Crystal; Symmetry; Functional; Result
MoTaS2Se2; P3m1; PBE+D3(BJ); unit cell volume (Z = 1) 115.8 Å³
HfSeTe; P3m1; PBE+D3(BJ); unit cell volume (3 atoms) 79.25 Å³